Simulation summary

Crystal	Symmetry	System	Functional	Result
ReO2	P42/mnm, No. 136	double counting: following, kelvin: 600, wavelength: 633	r²SCAN+DMFT at 600 K with no U on the anions, paramagnetic	lowest plasmon energy ħω_p from DMFT (highest-conductivity or averaged polarization) 3.63 eV
K3MoO7P	C2/m, No. 12	-	r2SCAN	modulus of elasticity in shear 20.0 GPa; elastic modulus (E) 51.3 GPa; Poisson coefficient 0.28; mass density 3.21 g/cc; bulk modulus 38.6 GPa; universal anisotropy factor AU 0.85
RuIn2I8	C2/m, No. 12	-	r²SCAN+rVV10 shifted to the HSE06 gap	zero-frequency electronic refractive index 2.32; clamped-ion dielectric permittivity ε(∞) 5.39; refractive index at a wavelength of 589 nm 2.56; long-wavelength birefringence 0.326; birefringence at a wavelength of 589 nm 0.514; lowest photon energy with direct absorption coefficient α_dir ≥ 1 μm⁻¹ 2.31 eV
KGeO2(OH)	Cmc21	-	r2SCAN	E_above_hull 0.0 meV per atom; cohesive energy 4.33 eV per atom; mass density 3.13 g/cc
Al3ZnCa4	Pmm2, No. 25	-	r2SCAN	Drude plasma energy ħΩ_p 3.62 eV; rms electron group velocity at EF 5.29 ×10⁵ m/s; ρλ 22.1 ×10⁻¹⁶ Ω m²; plasma frequency along the direction where it is lowest 1.64 eV; max. plasma freq. 5.37 eV; resistivity scaling figure of merit ρλ for the best axis 11.8 ×10⁻¹⁶ Ω m²
NpInLiBr6	P-31c, No. 163	-	r²SCAN+U	(Vxx − Vyy)/Vzz at the Br site 0.82; magnitude of e²qQ/h at the Br site 83.5 MHz; highest Br NQR frequency 46.2 MHz
Ga2MgSeS2Te	P1, No. 1	-	r2SCAN	formation enthalpy -0.91 eV per atom
VNi2AgS4	P-42m, No. 111	300 K	r2SCAN	lattice thermal conductivity along the a axis within a single 100 nm grain 1.4 W/(m K); b-axis lattice thermal conductivity of a single 100 nm grain 1.4 W/(m K); lattice thermal conductivity along the c axis within a single 100 nm grain 0.92 W/(m K)
BaSi2As2	P42mc, No. 105	600 K	r²SCAN+rVV10	frequency at which the normalised accumulated lattice thermal conductivity reaches 50% 31 1/cm; frequency at which the normalised accumulated lattice thermal conductivity reaches 90% 117 1/cm
AlGaAsSb	R3m, No. 160	(11-20) surface, film thickness 6.3 Å	r2SCAN	mean NN distance 2.520 angstrom; z_max − z_min of the slab's atomic positions 4.939 angstrom; minimum distance between any two atoms 2.420 angstrom
RbPdS2O8	P-1, No. 2	-	r²SCAN + spin-orbit coupling	palladium orbital moment m_orb for the [0.22 0.42 1] spin direction 0.064 μB; palladium orbital moment m_orb for the [1 −0.79 0.12] spin direction -0.001 μB
C10H18CdO9	C2/c	-	r²SCAN+rVV10	K0 17 GPa